DFT (r2SCAN) gives tetragonal GeNi6Ti in P4/mmm a total spin moment of 0.00 μB/formula unit.